First-principles data

| Compound | Symmetry | System | Method | Surface ionization energy [eV] |
|---|---|---|---|---|
| orthorhombic MgInBr3(101) slab | Pnma, no. 62 | terminated by In over Br, In, 2 Br and Mg, from the bulk band edges | HSE | 5.10 |